DFT results

RuGa3 (P42/mnm); HISS; computed lowest direct bandgap 1.398 eV